Task: estimate the AMSET (on r²SCAN's bands) result for wurtzite-derived CdGeN₂ (light: 520, lifetime: 1, gap: HSE06, bands: semilocal).
Answer: mobility of electrons in the cell 792.9 cm²/(V s) and mobility of holes in the cell 21.3 cm²/(V s)